inverse spinel nickel gallate (Imma) | r²SCAN+U | unit cell volume (Z = 4): 289.8 Å³ | volume per atom: 10.35 Å³
EuNiGa₂ (Cmcm) | r²SCAN | unit cell volume: 301.3 Å³ | number of atoms in the cell: 16
BiCmBr6 (R3) | r²SCAN+rVV10 | unit cell volume (hexagonal axes, 24 atoms): 852.2 Å³
SiC (silicon carbide) (P-6m2) | LDA | cell volume V: 52.29 Å³ | number of atoms in the cell: 4
Y3IrAl3Si2 (P-62m) | GGA-PBE | unit cell volume (9 atoms): 174.9 Å³ | volume per atom: 19.43 Å³
NbWReC (P4/nmm) | r²SCAN | volume of the unit cell (Z = 2): 106.8 Å³
TiS₂ (titanium disulfide) (P-3m1) | LDA | unit cell volume (3 atoms): 51.66 Å³
ScNi2Pd4 (Pmma) | r²SCAN | unit-cell volume: 395.9 Å³ | number of atoms in the cell: 28
A-type scandium oxide | rigid-ion Morse (force field) | volume of the conventional unit cell (Z = 1): 58.74 Å³
ZrCuPdAl (F-43m) | GGA-PBEsol | cell volume (16 atoms): 248.7 Å³ | volume per atom: 15.54 Å³
Ca₃Al₂Ge₃O₁₂ garnet | GGA-PBEsol | volume of the conventional unit cell: 1776 Å³ | number of formula units Z: 8
Nb2CoAl (F-43m) | MACE-MPA-0 (machine-learned potential) | unit cell volume (16 atoms): 246.5 Å³
Li₄CuGa₂SbS₈ (Pc) | r²SCAN+rVV10 | unit cell volume (32 atoms): 640.0 Å³
ordered Hf₀.₄Ti₀.₆N (Immm) | CHGNet 0.3.0 (machine-learned potential) | unit cell volume: 210.1 Å³ | number of atoms in the cell: 20
La2AsSb (P4/mmm) | TM | unit cell volume: 126.3 Å³ | number of atoms in the cell: 4 | volume per atom: 31.57 Å³
Sn₂Si₅ (R3m) | GFN1-xTB (tight binding) | conventional cell volume (hexagonal axes, 42 atoms): 1026 Å³ | volume per atom: 24.42 Å³
HfMoNiSi₂ (I-4m2) | HSE06 | unit cell volume: 149.5 Å³ | number of atoms in the cell: 10 | volume per atom: 14.95 Å³
Ta₂Be₃Zn (P6₃/mmc) | r²SCAN+rVV10 | unit cell volume: 145.4 Å³ | number of formula units Z: 2 | volume per atom: 12.12 Å³
HfFeZn2 (P3m1) | r²SCAN | unit cell volume (Z = 20): 1213 Å³
Ni₄GaSi (P2₁/m) | r²SCAN | cell volume V (Z = 2): 132.2 Å³
Bi2Hg3S2Cl8 (C2/m) | r²SCAN+rVV10 | unit cell volume: 795.0 Å³ | number of atoms in the cell: 30 | volume per atom: 26.50 Å³
CsPbCl2F (Cmmm) | PET-MAD-S 1.6 (machine-learned potential) | volume of the conventional unit cell (Z = 4): 623.5 Å³ | volume per atom: 31.18 Å³
Ca2WInO6 (Fm-3m) | MACE-MPA-0 (machine-learned potential) | conventional cell volume (Z = 4): 546.4 Å³
PbAl₂HfO₆ (P4/mmm) | MACE-MPA-0 (machine-learned potential) | unit cell volume: 105.4 Å³ | number of formula units Z: 1